Computed values

ordered Sr$_{0.75}$Ca$_{0.25}$CdO$_2$ [#6] by r2SCAN -> unit cell volume (16 atoms) 238.3 Å³
MnCd$_5$In [#1] by r2SCAN -> unit cell volume (Z = 1) 147.9 Å³
ZnPbSn$_2$S$_2$Se$_2$ [#10] by r2SCAN -> unit cell volume 198.6 Å³, number of atoms in the cell 8
Ta$_3$S$_4$ [#164] by r2SCAN+rVV10 -> unit cell volume (Z = 1) 119.0 Å³
wurtzite CdTe by PBEsol -> unit cell volume (Z = 2) 136.9 Å³
MoRh$_2$Al [#123] by r2SCAN -> unit cell volume (Z = 1) 55.40 Å³, volume per atom 13.85 Å³
FeZnGaGe [P21/c] by r2SCAN -> unit cell volume (Z = 4) 244.6 Å³
Na2AgAl4Si2 [I4/mmm] by r2SCAN -> unit cell volume 356.8 Å³, number of formula units Z 2, volume per atom 19.82 Å³
Cs2RbK3TeS2Se3 [P1] by PET-MAD-S 1.6 (machine-learned potential) -> unit cell volume 468.6 Å³, number of formula units Z 1
CeCoGa$_5$ [#123] by r2SCAN -> unit cell volume 123.3 Å³, number of atoms in the cell 7
PbSiGe2 [P3m1] by PBEsol -> unit cell volume 104.1 Å³, number of atoms in the cell 4
SrCl$_2$ [#129] by HSE06 -> unit cell volume 163.6 Å³, number of atoms in the cell 6
MgNiP [#194] by MS-B86bl -> unit cell volume (Z = 2) 90.07 Å³
LaScGa$_2$ [#123] by r2SCAN+SOC -> unit cell volume 89.80 Å³, number of atoms in the cell 4
CsPd$_{15}$S$_2$ [#147] by r2SCAN -> unit cell volume 331.2 Å³, number of atoms in the cell 18
V$_6$InSb [#200] by HSEsol+SOC -> unit cell volume 114.7 Å³, number of formula units Z 1